First-principles data

Crystal; Symmetry; Functional; Remark; Result
FrS4Sb2; P-1; r²SCAN+rVV10 shifted to the HSE06 gap; -; "calculated offset of the absorption onset above the band gap 0.47 eV; threshold energy for direct absorption of 10 per micrometer 2.75 eV; 589 nm absorption coefficient due to k-conserving transitions 0.00 per μm; photovoltaic efficiency limit of a 0.5 μm film from direct optical transitions 11.0 %"
Mn2O5P; C2/c; r²SCAN+U shifted to the HSE06 gap; -; "calculated offset of the absorption onset above the band gap 0.03 eV; threshold energy for direct absorption of 10 per micrometer 2.13 eV; photovoltaic efficiency limit of a 0.5 μm film from direct optical transitions 24.7 %"
PaPu2O8; P1; r²SCAN shifted to the HSE06 gap; -; "calculated offset of the absorption onset above the band gap 0.15 eV; threshold energy for direct absorption of 10 per micrometer 3.67 eV; 589 nm absorption coefficient due to k-conserving transitions 0.00 per μm; photovoltaic efficiency limit of a 0.5 μm film from direct optical transitions 11.7 %"
Ge3Se4Sn; Pm; r²SCAN+rVV10 shifted to the HSE06 gap; -; "calculated offset of the absorption onset above the band gap 0.38 eV; threshold energy for direct absorption of 10 per micrometer 2.08 eV; 589 nm absorption coefficient due to k-conserving transitions 12 per μm; photovoltaic efficiency limit of a 0.5 μm film from direct optical transitions 22.5 %"
ClCuHgS; Pmma; r²SCAN+rVV10 shifted to the HSE06 gap; -; "calculated offset of the absorption onset above the band gap 0.22 eV; threshold energy for direct absorption of 10 per micrometer 3.01 eV; 589 nm absorption coefficient due to k-conserving transitions 0.00 per μm; photovoltaic efficiency limit of a 0.5 μm film from direct optical transitions 15.4 %"
H5OsY; Cmcm; r²SCAN shifted to the HSE06 gap; -; "calculated offset of the absorption onset above the band gap 0.08 eV; threshold energy for direct absorption of 10 per micrometer 2.66 eV; 589 nm absorption coefficient due to k-conserving transitions 0.00 per μm; photovoltaic efficiency limit of a 0.5 μm film from direct optical transitions 10.0 %"
CsTcF6; R-3m; r²SCAN shifted to the HSE06 gap; -; "calculated offset of the absorption onset above the band gap 0.08 eV; threshold energy for direct absorption of 10 per micrometer 5.40 eV; 589 nm absorption coefficient due to k-conserving transitions 3.0 per μm; photovoltaic efficiency limit of a 0.5 μm film from direct optical transitions 7.3 %"
CsRbSbTl; Imm2; r²SCAN shifted to the HSE06 gap + SOC; -; "calculated offset of the absorption onset above the band gap 0.47 eV; threshold energy for direct absorption of 10 per micrometer 1.22 eV; 589 nm absorption coefficient due to k-conserving transitions 21 per μm; photovoltaic efficiency limit of a 0.5 μm film from direct optical transitions 1.3 %"
KS2Sb; C2/c; r²SCAN+rVV10 shifted to the HSE06 gap; -; "calculated offset of the absorption onset above the band gap 0.19 eV; threshold energy for direct absorption of 10 per micrometer 2.98 eV; 589 nm absorption coefficient due to k-conserving transitions 0.00 per μm; photovoltaic efficiency limit of a 0.5 μm film from direct optical transitions 13.7 %"
Cs3NaNp2O9; P-3m1; r²SCAN shifted to the HSE06 gap + SOC; -; "calculated offset of the absorption onset above the band gap 0.26 eV; threshold energy for direct absorption of 10 per micrometer 3.67 eV; 589 nm absorption coefficient due to k-conserving transitions 0.00 per μm; photovoltaic efficiency limit of a 0.5 μm film from direct optical transitions 11.7 %"
Co3Eu2O8; C2/m; r²SCAN+U shifted to the HSE06 gap; -; "calculated offset of the absorption onset above the band gap 0.01 eV; threshold energy for direct absorption of 10 per micrometer 2.23 eV; 589 nm absorption coefficient due to k-conserving transitions 0.00 per μm; photovoltaic efficiency limit of a 0.5 μm film from direct optical transitions 17.8 %"
AsBaCdPSr; Cmc21; r²SCAN+rVV10 shifted to the HSE06 gap; -; "calculated offset of the absorption onset above the band gap 0.25 eV; threshold energy for direct absorption of 10 per micrometer 2.35 eV; 589 nm absorption coefficient due to k-conserving transitions 6.7 per μm; photovoltaic efficiency limit of a 0.5 μm film from direct optical transitions 25.9 %"
CoCsK2O2; I4/mmm; r²SCAN shifted to the HSE06 gap; -; "calculated offset of the absorption onset above the band gap 0.00 eV; 589 nm absorption coefficient due to k-conserving transitions 0.00 per μm; photovoltaic efficiency limit of a 0.5 μm film from direct optical transitions 9.4 %"
Pa2N2S; P-3m1; r²SCAN shifted to the HSE06 gap; -; "calculated offset of the absorption onset above the band gap 0.00 eV; threshold energy for direct absorption of 10 per micrometer 0.36 eV; 589 nm absorption coefficient due to k-conserving transitions 16 per μm; photovoltaic efficiency limit of a 0.5 μm film from direct optical transitions 5.1 %"
Tb5V2O12; P-1; r²SCAN+U shifted to the HSE06 gap; 4f levels left out; "calculated offset of the absorption onset above the band gap 0.00 eV; threshold energy for direct absorption of 10 per micrometer 1.74 eV; 589 nm absorption coefficient due to k-conserving transitions 0.26 per μm; photovoltaic efficiency limit of a 0.5 μm film from direct optical transitions 11.5 %"
BaMgSe4Si; P21/m; r²SCAN+rVV10 shifted to the HSE06 gap; -; "calculated offset of the absorption onset above the band gap 0.87 eV; threshold energy for direct absorption of 10 per micrometer 4.04 eV; 589 nm absorption coefficient due to k-conserving transitions 0.00 per μm; photovoltaic efficiency limit of a 0.5 μm film from direct optical transitions 4.0 %"
C12H8CuIN2; P-1; r²SCAN+rVV10 shifted to the HSE06 gap; -; "calculated offset of the absorption onset above the band gap 0.30 eV; threshold energy for direct absorption of 10 per micrometer 2.89 eV; 589 nm absorption coefficient due to k-conserving transitions 0.061 per μm; photovoltaic efficiency limit of a 0.5 μm film from direct optical transitions 15.0 %"
K2TlInTe4; I-42m; r²SCAN+rVV10 shifted to the HSE06 gap; -; "calculated offset of the absorption onset above the band gap 0.84 eV; threshold energy for direct absorption of 10 per micrometer 2.13 eV; 589 nm absorption coefficient due to k-conserving transitions 8.0 per μm; photovoltaic efficiency limit of a 0.5 μm film from direct optical transitions 12.4 %"
Tl2HgSnI4; C2/m; r²SCAN+rVV10 shifted to the HSE06 gap; -; "calculated offset of the absorption onset above the band gap 0.33 eV; threshold energy for direct absorption of 10 per micrometer 2.87 eV; 589 nm absorption coefficient due to k-conserving transitions 0.92 per μm; photovoltaic efficiency limit of a 0.5 μm film from direct optical transitions 17.6 %"
F8NpRb2Tl; I-4m2; r²SCAN shifted to the HSE06 gap; -; "calculated offset of the absorption onset above the band gap 0.03 eV; threshold energy for direct absorption of 10 per micrometer 3.10 eV; 589 nm absorption coefficient due to k-conserving transitions 0.00 per μm; photovoltaic efficiency limit of a 0.5 μm film from direct optical transitions 9.5 %"
Rb3Ag2HAs4O14; P-1; r²SCAN shifted to the HSE06 gap; -; "calculated offset of the absorption onset above the band gap 0.01 eV; threshold energy for direct absorption of 10 per micrometer 2.36 eV; 589 nm absorption coefficient due to k-conserving transitions 0.00 per μm; photovoltaic efficiency limit of a 0.5 μm film from direct optical transitions 9.6 %"
TlMnTiTe3; P21/m; r²SCAN+rVV10 shifted to the HSE06 gap; -; "calculated offset of the absorption onset above the band gap 0.13 eV; threshold energy for direct absorption of 10 per micrometer 1.46 eV; 589 nm absorption coefficient due to k-conserving transitions 22 per μm; photovoltaic efficiency limit of a 0.5 μm film from direct optical transitions 29.8 %"
Tl2(SeH)Cl; P21/m; r²SCAN+rVV10 shifted to the HSE06 gap; -; "calculated offset of the absorption onset above the band gap 0.20 eV; threshold energy for direct absorption of 10 per micrometer 2.89 eV; 589 nm absorption coefficient due to k-conserving transitions 0.00 per μm; photovoltaic efficiency limit of a 0.5 μm film from direct optical transitions 16.9 %"
CsLaSTe; R3m; r²SCAN+rVV10 shifted to the HSE06 gap; -; "calculated offset of the absorption onset above the band gap 0.51 eV; threshold energy for direct absorption of 10 per micrometer 3.01 eV; 589 nm absorption coefficient due to k-conserving transitions 0.00 per μm; photovoltaic efficiency limit of a 0.5 μm film from direct optical transitions 5.8 %"
C18H8O2S2; P21/c; r²SCAN+rVV10 shifted to the HSE06 gap; -; "calculated offset of the absorption onset above the band gap 0.38 eV; threshold energy for direct absorption of 10 per micrometer 2.27 eV; 589 nm absorption coefficient due to k-conserving transitions 0.00 per μm; photovoltaic efficiency limit of a 0.5 μm film from direct optical transitions 14.8 %"
Bi2FeO6Pd; P21/c; r²SCAN+U shifted to the HSE06 gap; -; "calculated offset of the absorption onset above the band gap 0.20 eV; threshold energy for direct absorption of 10 per micrometer 2.38 eV; 589 nm absorption coefficient due to k-conserving transitions 5.6 per μm; photovoltaic efficiency limit of a 0.5 μm film from direct optical transitions 23.1 %"
CaFe2O24P6Ti2; R3; r²SCAN+U shifted to the HSE06 gap; -; "calculated offset of the absorption onset above the band gap 0.00 eV; threshold energy for direct absorption of 10 per micrometer 1.09 eV; 589 nm absorption coefficient due to k-conserving transitions 13 per μm; photovoltaic efficiency limit of a 0.5 μm film from direct optical transitions 32.1 %"
Ag2La2O2SSe; P4mm; r²SCAN shifted to the HSE06 gap; -; "calculated offset of the absorption onset above the band gap 0.05 eV; threshold energy for direct absorption of 10 per micrometer 3.49 eV; 589 nm absorption coefficient due to k-conserving transitions 0.00 per μm; photovoltaic efficiency limit of a 0.5 μm film from direct optical transitions 15.7 %"
triclinic perovskite BiNiO3; -; r²SCAN+U shifted to the HSE06 gap; -; "calculated offset of the absorption onset above the band gap 0.30 eV; threshold energy for direct absorption of 10 per micrometer 1.89 eV; 589 nm absorption coefficient due to k-conserving transitions 20 per μm; photovoltaic efficiency limit of a 0.5 μm film from direct optical transitions 21.0 %"
AsBrSrZn; R-3m; r²SCAN+rVV10 shifted to the HSE06 gap; -; "calculated offset of the absorption onset above the band gap 0.77 eV; threshold energy for direct absorption of 10 per micrometer 2.51 eV; 589 nm absorption coefficient due to k-conserving transitions 0.65 per μm; photovoltaic efficiency limit of a 0.5 μm film from direct optical transitions 13.3 %"
Cl5IV2; P1; r²SCAN+U+rVV10 shifted to the HSE06 gap; -; "calculated offset of the absorption onset above the band gap 0.05 eV; threshold energy for direct absorption of 10 per micrometer 2.54 eV; 589 nm absorption coefficient due to k-conserving transitions 0.00 per μm; photovoltaic efficiency limit of a 0.5 μm film from direct optical transitions 12.5 %"
NaTl3In2Br6; C2/m; r²SCAN+rVV10 shifted to the HSE06 gap; -; "calculated offset of the absorption onset above the band gap 0.08 eV; threshold energy for direct absorption of 10 per micrometer 3.13 eV; 589 nm absorption coefficient due to k-conserving transitions 0.00 per μm; photovoltaic efficiency limit of a 0.5 μm film from direct optical transitions 12.0 %"